Calculations on omega-titanium with DFT (r2SCAN) yield a cell volume V (3 atoms) of 51.04 Å³ and a volume per atom of 17.01 Å³.
With DFT (LDA), we obtain for the indium copper aluminum oxide InCuAl2O4 (P-6m2) a cell volume V (Z = 1) of 83.93 Å³.